According to PBEsol, harmonic, PtBeSi3 in P3m1 has a top-to-bottom frequency ratio of the lowest-lying gap in the PBEsol phonon spectrum (1 when there is no gap) of 1.12, a phonon zero-point energy (ZPE) with the PBEsol functional of 52.0 meV atom⁻¹ and a vibrational contribution to the entropy at T = 298 K from DFT-PBEsol of 126.5 J/(mol K).
At the r²SCAN, quasi-harmonic to first order, at constant pressure level, ZrIrSb in F-43m shows a constant-pressure heat capacity C_p at room temperature computed with the r2SCAN functional of 71.7 J/(mol K).